DFT results

Calculations on GeAsP (space group P2₁) (calculated at 300 K) with r²SCAN+rVV10 yield a 50% quantile of the κ_L-weighted phonon frequency distribution for a 100 nm grain size of 59 cm^-1 and a 90% quantile of the κ_L-weighted phonon frequency distribution for a 100 nm grain size of 124 cm^-1.

With r2SCAN, we obtain for Y₄Ga₂O (space group I4/mmm) a N(E_F) of 0.25 per eV per atom.

With r2SCAN, we obtain for YRe4B4 (space group P42/nmc) a mean atoms-in-molecules (AIM) charge on Y of 1.73 e, a mean atoms-in-molecules (AIM) charge on Re of 0.12 e and a mean atoms-in-molecules (AIM) charge on B of -0.55 e.

With r2SCAN, we obtain for the (102̄) surface plane of Hf₂Ti₃Ga₄ (space group P2₁/c) a surface energy of 2.12 J m-2.

Calculations on LaAu₂AgGa₂ (space group P3̄m1) with PET-OMat-S (machine-learned potential) yield an atomic volume of 21.0 A^3/atom.

With r2SCAN, we obtain for Ba₂Mn₂Cu₅Ge₂As₂ (space group I4/mmm) a maximum local magnetic moment of 3.93 μ_B, a volume magnetization μ_0M of 0.00 T, an absolute DOS spin polarization at E_F of 0.00 % and an energy by which FM order is favored over the best competing order of -427 meV per magnetic atom.

Calculations on hcp Au (-1% [112̄0] uniaxial strain) with PBEsol yield a lowest optical phonon frequency at Γ (imaginary shown as negative) of 36.17 cm^-1.

With r²SCAN+rVV10 with HSE06 band edges, we obtain for C on As's site in K2LiInAs2 (space group Cmce) (site 8e at 0.25 0.4 0.25) a free-to-bound emission linewidth at 300 K (electron capture in charge state 0) of 0.30 eV.

With r2SCAN, we obtain for the (010) surface plane of Ca₂PtO₄ (space group Pbam) (outermost layer Ca, subsurface O, from the bulk band edges) a conduction band minimum below the vacuum level of 2.51 eV.

With r2SCAN, we obtain for MnMoN₂ (space group P6₃/mmc) (remark: not the ground state) a lowest optical phonon frequency at Γ (imaginary shown as negative) of 90.31 cm^-1.

Calculations on Ba₃AsCl₃ (space group Pm3̄m) with r²SCAN+rVV10 yield a convex hull distance ΔE_hull of 66 meV per atom, a cohesive energy of the solid of 4.35 eV per atom and a density of 3.73 g cm⁻³.

With r2SCAN, we obtain for Rh₃PdGa₂ (space group Pmc2₁) a formation energy from the elements of -0.52 eV per atom.

Calculations on Ti₃Ru₂Au (space group P4/mmm) with r2SCAN yield a bulk modulus K of 195 GPa.

Calculations on Zn₃SSe₂ (space group P3m1) with HSE06 yield a computed energy gap of 2.48 eV.

With HISS, we obtain for KSmSe₂ (space group R3̄m) an atomic volume of 31.1 A^3/atom.

With r²SCAN+rVV10, we obtain for SnSeS (space group P63mc) a hole eff. mass (ab plane) of 1.3 m_e and a m_h* along c of 5.2 m_e.

Calculations on GaO (space group Pnnm) with r2SCAN yield a bulk modulus K of 26 GPa.

Calculations on kesterite-type Cu₂ZnGeTe₄ (biaxially strained by -0.5% in the (110) plane) with r2SCAN yield an atomic volume of 27.0 A^3/atom.

With HSE06 + spin-orbit coupling, we obtain for n-type carriers in K₂NaGaP₂ (space group Ibam) a S (600 K, doping 1e+18 cm⁻³) of -645 uV/K, a S (600 K, doping 1e+19 cm⁻³) of -448 uV/K, a S (600 K, doping 1e+20 cm⁻³) of -262 uV/K and a S (600 K, doping 1e+21 cm⁻³) of -123 uV/K.

With r²SCAN+rVV10, we obtain for BaTlBi (space group P3m1) a mean atoms-in-molecules (AIM) charge on Ba of 1.26 e, a mean atoms-in-molecules (AIM) charge on Tl of -0.28 e and a mean atoms-in-molecules (AIM) charge on Bi of -0.98 e.

With r2SCAN, we obtain for MnPd₃Ag₄ (space group Immm) (ferromagnetic configuration) a formation energy from the elements of -0.18 eV per atom.

With r²SCAN+rVV10, we obtain for a film of Fe₃Al₂Si₄ (001) on Ca₄Sb₂O (001) (remark: this method failed a lab check: work of separation) a work of separation W_sep of 1.48 J m-2.

With r2SCAN, we obtain for AgPdF6 (space group P-1) a magnetic moment on the palladium atom of 0.05 μ_B.

Calculations on Y₅Si₂Bi₂ (space group Cmce) with r²SCAN+rVV10 yield a density of 6.37 g cm⁻³, a decomposition energy (negative if stable) of -9 meV per atom, a cohesive energy of the solid of 5.02 eV per atom and a DOS at the Fermi level of 0.59 per eV per atom.